Calculated properties

formula, method, result
"CuI, doped with 10^20.7 cm⁻³ Li and 10^19.5 cm⁻³ Ag, grown at 300 °C with anion share 0.2", VASP (PBEsol with hybrid band edges), common logarithm of the number of holes per cubic centimeter 18.08; acceptor depth 0.150 eV; log10 of the compensating charge concentration in cm⁻³ 18.27
"CuGaS2 with 10^19.3 beryllium dopant atoms per cubic centimetre, synthesized at 925 °C with the anion share set to 1 and the copper share to 1", HSE (33% exact exchange) defect energies with mass action, common logarithm of the number of holes per cubic centimeter 19.27; supersaturation in energy terms -0.320 eV
Ga-doped Ge (10^20.07 cm⁻³) grown at 700 °C, our DFT code (r²SCAN), common logarithm of the number of holes per cubic centimeter 20.07; base-10 logarithm of the equilibrium solubility in cm⁻³ 20.82; supersaturation in energy terms -0.534 eV
"WSe2 doped to 10^20.5 cm⁻³ with niobium, grown at 1100 °C in 10^0 bar of hydrogen with the anion chemical potential a fraction 0.5 of the way from the anion-poor to the anion-rich limit, and subsequently annealed at 800 °C", VASP (PBEsol with hybrid band edges), common logarithm of the number of holes per cubic centimeter 20.50; acceptor depth 0.139 eV; base-10 logarithm of the equilibrium solubility in cm⁻³ 20.93; supersaturation in energy terms -0.245 eV
"GaP doped to 10^17.9 cm⁻³ with beryllium, grown at 850 °C in 10^−1.5 bar of hydrogen with the anion chemical potential a fraction 0.5 of the way from the anion-poor to the anion-rich limit, and subsequently annealed at 375 °C", HSE (33% exact exchange) defect energies in mass action, common logarithm of the number of holes per cubic centimeter 17.82; log10 of the compensating charge concentration in cm⁻³ 13.2; supersaturation in energy terms -0.494 eV
"GaSe containing 10^18 Mg atoms/cm³, grown at 600 °C and anion richness 1 (0 = anion-poor, 1 = anion-rich)", VASP (PBEsol), common logarithm of the number of holes per cubic centimeter 17.81
"AlSb, doped with 10^19.5 cm⁻³ Zn, grown at 550 °C with anion share 0.8", VASP (PBEsol), common logarithm of the number of holes per cubic centimeter 19.50; acceptor depth 0.0303 eV; supersaturation in energy terms -0.304 eV
"GaSb containing 10^19.62 Be atoms/cm³, grown at 400 °C and anion richness 0.45 (0 = anion-poor, 1 = anion-rich)", HSE (33% exact exchange) defect energies in mass action, common logarithm of the number of holes per cubic centimeter 19.62; supersaturation in energy terms 0.152 eV
"SnS containing 10^19.85 Na atoms/cm³, grown at 450 °C and anion richness 0.7 (0 = anion-poor, 1 = anion-rich)", our DFT code (r²SCAN), common logarithm of the number of holes per cubic centimeter 19.93; log10 of the compensating charge concentration in cm⁻³ 13.88; base-10 logarithm of the equilibrium solubility in cm⁻³ 20.41; supersaturation in energy terms -0.208 eV
"ZnTe, doped with 10^16.9 cm⁻³ P and 10^17 cm⁻³ Cl, grown at 400 °C with anion share 0.3", VASP (PBEsol), common logarithm of the number of holes per cubic centimeter 15.54; acceptor depth 0.0447 eV; log10 of the compensating charge concentration in cm⁻³ 17; supersaturation in energy terms 0.573 eV
"CdTe containing 10^19.5 Na atoms/cm³, grown at 900 °C and anion richness 1 (0 = anion-poor, 1 = anion-rich)", VASP (PBEsol with hybrid band edges), common logarithm of the number of holes per cubic centimeter 17.42; log10 of the compensating charge concentration in cm⁻³ 19.06
"ZnSe with 48% ZnS, doped with 10^16.12 cm⁻³ Li and 10^16 cm⁻³ Cl, grown at 720 °C with anion share 1", VASP (PBEsol), common logarithm of the number of holes per cubic centimeter 16.67; base-10 logarithm of the equilibrium solubility in cm⁻³ 20.05; supersaturation in energy terms -0.187 eV
"GaAs, doped with 10^16.4 cm⁻³ Zn, grown at 550 °C with anion share 0.8 and 10^−3.5 bar of hydrogen, annealed at 350 °C", VASP (PBEsol with hybrid band edges), common logarithm of the number of holes per cubic centimeter 16.39; log10 of the compensating charge concentration in cm⁻³ 13.71; supersaturation in energy terms -1.06 eV
"ZnTe, doped with 10^20 cm⁻³ P, grown at 1000 °C with anion share 0.98", VASP (PBEsol with hybrid band edges), common logarithm of the number of holes per cubic centimeter 19.74; acceptor depth 0.0447 eV; base-10 logarithm of the equilibrium solubility in cm⁻³ 18.71; supersaturation in energy terms 0.570 eV
"SnO, doped with 10^17.65 cm⁻³ Tl, grown at 475 °C with anion share 1", VASP (PBEsol with hybrid band edges), common logarithm of the number of holes per cubic centimeter 17.63; acceptor depth 0.0606 eV; supersaturation in energy terms -0.286 eV
"InP containing 10^17.1 Zn atoms/cm³, grown at 800 °C and anion richness 1 (0 = anion-poor, 1 = anion-rich)", our DFT code (r²SCAN), common logarithm of the number of holes per cubic centimeter 17.08; acceptor depth 0.0331 eV; log10 of the compensating charge concentration in cm⁻³ 14.35; base-10 logarithm of the equilibrium solubility in cm⁻³ 18.62; supersaturation in energy terms -0.467 eV
B-doped Si (10^18.5 cm⁻³) grown at 1100 °C, VASP (PBEsol), common logarithm of the number of holes per cubic centimeter 18.50; acceptor depth 0.0263 eV; log10 of the compensating charge concentration in cm⁻³ 12.3; supersaturation in energy terms -0.470 eV
"SnS-based alloy (SnSe fraction: 25%, dopant: Na, doping level: 10^18.4/cm³, growth temp.: 300 °C, anion share: 1)", VASP (PBEsol with hybrid band edges), common logarithm of the number of holes per cubic centimeter 18.48; supersaturation in energy terms -0.288 eV
"BP, doped with 10^20.05 cm⁻³ C, grown at 1100 °C with anion share 0.5", our DFT code (r²SCAN), common logarithm of the number of holes per cubic centimeter 17.74; acceptor depth 0.0638 eV; base-10 logarithm of the equilibrium solubility in cm⁻³ 16.97; supersaturation in energy terms 0.846 eV
"Si, doped with 10^18.8 cm⁻³ Ga, grown at 950 °C", VASP (PBEsol with hybrid band edges), common logarithm of the number of holes per cubic centimeter 18.71; acceptor depth 0.0431 eV; log10 of the compensating charge concentration in cm⁻³ 12.44; base-10 logarithm of the equilibrium solubility in cm⁻³ 19.59
"SnSe containing 10^19.3 Na atoms/cm³, grown at 490 °C and anion richness 1 (0 = anion-poor, 1 = anion-rich)", VASP (PBEsol), common logarithm of the number of holes per cubic centimeter 20.10; acceptor depth 0.00147 eV; log10 of the compensating charge concentration in cm⁻³ 13.38; supersaturation in energy terms -0.359 eV
"MoTe2 containing 10^20.51 Nb atoms/cm³, grown at 800 °C and anion richness 0.7 (0 = anion-poor, 1 = anion-rich)", our DFT code (r²SCAN), common logarithm of the number of holes per cubic centimeter 20.51; acceptor depth 0.0649 eV; base-10 logarithm of the equilibrium solubility in cm⁻³ 20.93; supersaturation in energy terms -0.193 eV
"Al-doped 4H-SiC (N_Al = 10^20.7 cm⁻³, T_growth = 1700 °C, anion share = 1)", VASP (PBEsol), common logarithm of the number of holes per cubic centimeter 20.70; acceptor depth 0.160 eV; log10 of the compensating charge concentration in cm⁻³ 17.75; supersaturation in energy terms 0.399 eV
"GaAs containing 10^15.5 Be atoms/cm³, grown at 600 °C and anion richness 0.5 (0 = anion-poor, 1 = anion-rich)", our DFT code (r²SCAN), common logarithm of the number of holes per cubic centimeter 15.50; supersaturation in energy terms -1.44 eV